Calculated properties

When YScGaN3 (#156) is calculated with DFT (LDA), the mean electron effective mass is 0.35 m_e.